Simulation summary

KTeOF5 (P4/nmm, tetragonal) / r2SCAN / volume of the unit cell (16 atoms) 284.2 Å³
Sc4GeS2 (R-3m, rhombohedral) / r2SCAN+rVV10 / volume of the unit cell (hexagonal axes, Z = 3) 418.7 Å³ / volume per atom 19.94 Å³
TiZnGa2 (P4/mmm, tetragonal) / r2SCAN / volume of the unit cell 59.36 Å³ / number of atoms in the cell 4
Nb5Rh (P2/m) / HSE06 / volume of the unit cell (Z = 1) 101.8 Å³ / volume per atom 16.97 Å³
Ag2BiBr2F3 (P-1, triclinic) / HSE06 / volume of the unit cell 415.8 Å³ / number of formula units Z 2
9R-BaRuO3 (R-3m) / SevenNet-0 (machine-learned potential) / volume of the unit cell (hexagonal axes) 645.8 Å³ / number of formula units Z 9
ReCr5 (P-1) / PET-OMat-S (machine-learned potential) / volume of the unit cell (Z = 1) 73.35 Å³ / volume per atom 12.22 Å³
RbInH2 (I4/m) / r2SCAN / volume of the unit cell 927.0 Å³ / number of formula units Z 8
MoAg4 (I4/m) / r2SCAN / volume of the unit cell 174.5 Å³ / number of formula units Z 2
Zn3Cd3Se2Te4 (P3m1, trigonal) / AM05+U / volume of the unit cell (Z = 1) 350.6 Å³
Hf3Ti3CoIn2 (P-62m, hexagonal) / r2SCAN / volume of the unit cell (9 atoms) 172.6 Å³
BaCaMg4P4 (P2/m, monoclinic) / MACE-MPA-0 (machine-learned potential) / volume of the unit cell (10 atoms) 233.5 Å³ / volume per atom 23.35 Å³
SrPt2ZnGa2 (P-3m1) / r2SCAN / volume of the unit cell 116.8 Å³ / number of formula units Z 1 / volume per atom 19.47 Å³
CaThI6 (C2/m, monoclinic) / MACE-MPA-0+D3(BJ) (machine-learned potential) / volume of the unit cell 701.0 Å³ / number of formula units Z 2
SrCa2NSb (P4/mmm, tetragonal) / PET-OMAD-S (machine-learned potential) / volume of the unit cell (5 atoms) 119.0 Å³ / volume per atom 23.80 Å³
Sc6GeTe5 (C2/m, monoclinic) / PBEsol / volume of the unit cell (24 atoms) 572.3 Å³
AgSbTe (C2/m, monoclinic) / r2SCAN / volume of the unit cell (Z = 4) 348.3 Å³
VCrNiGa (F-43m) / r2SCAN / volume of the unit cell (Z = 4) 203.8 Å³
CuAgCoBr4 (I-4) / PBEsol / volume of the unit cell (Z = 2) 368.4 Å³
AgTeI (C2/m, monoclinic) / PBEsol / volume of the unit cell (12 atoms) 368.5 Å³
CuGaO2 (copper(I) gallium oxide) (Pna2_1, orthorhombic) / r2SCAN+rVV10 / volume of the unit cell 187.0 Å³ / number of atoms in the cell 16 / volume per atom 11.69 Å³
HfAuIn (F-43m, cubic) / r2SCAN / volume of the unit cell 264.9 Å³ / number of atoms in the cell 12
Ba3SrAg4Se6 (Cm, monoclinic) / r2SCAN / volume of the unit cell 782.2 Å³ / number of formula units Z 2
HfTi2V3N6 (C2/m) / PET-OMAD-S (machine-learned potential) / volume of the unit cell 221.6 Å³ / number of atoms in the cell 24